We ran r²SCAN on FeAl₆ [Cmcm, #63] and found that its superconducting temperature at other mu star (0.10) is 1.7 K and its superconducting temperature at other mu star (0.16) is 0.35 K.